compound	symmetry	theory	result
CsHgBrICl	P2_1/m	PET-MAD-S 1.6 (machine-learned potential)	unit-cell volume 432.3 Å³; number of formula units Z 2
Li3In	Fm-3m	PW91	unit cell volume 293.9 Å³; number of formula units Z 4
ordered AlAs0.25Sb0.75	I-42m	DFT (r2SCAN)	volume of the unit cell 443.8 Å³; number of atoms in the cell 16
carbon dioxide	Pbcn	DFT (LDA)	cell volume 148.0 Å³; number of formula units Z 4
La4AsN3	Pm-3m	DFT (PBEsol)	cell volume 168.2 Å³; number of atoms in the cell 8
Cs2UO4	Cmmm	DFT (PBEsol)	unit cell volume 366.1 Å³; number of atoms in the cell 14
MAX-phase Ti2GaC	-	PET-OMAD-S (machine-learned potential)	unit cell volume (8 atoms) 106.7 Å³; volume per atom 13.34 Å³
Ba3GeO5	I4/mcm	rigid-ion Morse (force field)	cell volume (Z = 4) 635.0 Å³
CuHfP2	P4/nmm	DFT (PBEsol)	unit cell volume 115.2 Å³; number of formula units Z 2; volume per atom 14.40 Å³
Zr7Se2S12	P-3	r2SCAN+rVV10	unit cell volume (21 atoms) 479.2 Å³
Ca2LaYGa4Ge4	C2/m	MACE-MPA-0 (machine-learned potential)	cell volume V (24 atoms) 550.8 Å³; volume per atom 22.95 Å³
HAlSeO5	C2/c	DFT (r2SCAN)	unit cell volume (32 atoms) 334.5 Å³; volume per atom 10.45 Å³
MgZn3STe3	R3m	r2SCAN+D3(BJ)-ATM	cell volume V (hexagonal axes) 643.9 Å³; number of formula units Z 3
In2NAs	P-4m2	DFT (PBE)	cell volume 88.42 Å³; number of atoms in the cell 4
LaZnGa	C2/m	DFT (PBEsol)	cell volume 259.6 Å³; number of atoms in the cell 12
BaPdAs	P2_13	DFT (r2SCAN)	unit-cell volume 312.5 Å³; number of formula units Z 4; volume per atom 26.04 Å³
Ca2Ni3Ga5	Ibam	DFT (r2SCAN)	conventional cell volume (40 atoms) 666.8 Å³
Ag4Te2S	C2/m	DFT (r2SCAN)	unit cell volume 326.1 Å³; number of atoms in the cell 14; volume per atom 23.29 Å³
Mg2BeZn3Te6	P3m1	DFT (r2SCAN)	unit cell volume (12 atoms) 351.1 Å³
magnesium tungstate	C2/c	DFT (LDA)	volume of the conventional unit cell (Z = 4) 268.4 Å³
BaAl4	I4/mmm	DFT (PBEsol)	cell volume 230.2 Å³; number of formula units Z 2; volume per atom 23.02 Å³
zinc-blende ZnS	-	r2SCAN+rVV10	conventional cell volume (8 atoms) 154.8 Å³; volume per atom 19.35 Å³
Ba3NiO4	R-3c	rigid-ion Morse (force field)	unit cell volume (hexagonal axes, Z = 6) 909.3 Å³
SnReS2Se2	P3m1	rev-vdW-DF2	unit cell volume 132.9 Å³; number of atoms in the cell 6
YGaO3	I4/mcm	MACE-MPA-0 (machine-learned potential)	unit-cell volume 226.9 Å³; number of atoms in the cell 20
cubic RbClO4	F-43m	DFT (r2SCAN)	unit-cell volume (24 atoms) 441.6 Å³; volume per atom 18.40 Å³
Cd2HgSeTe2	I-4m2	PBEsol+D3	unit-cell volume 382.8 Å³; number of formula units Z 2
C4H18N2O9P2	P-1	r2SCAN+rVV10	volume of the unit cell 577.5 Å³; number of formula units Z 2
Mg3SSe2	P-3m1	PET-OMat-S+D3(BJ) (machine-learned potential)	unit cell volume (6 atoms) 113.8 Å³; volume per atom 18.96 Å³
W3Re	P4_2/mmc	DFT (PBE)	volume of the unit cell 128.5 Å³; number of atoms in the cell 8
RbLi2H3	I4/mmm	r2SCAN+D3(BJ)	conventional cell volume 153.5 Å³; number of atoms in the cell 12; volume per atom 12.79 Å³
ScTi2Co3	P4/mmm	DFT (PBEsol)	unit-cell volume 80.28 Å³; number of formula units Z 1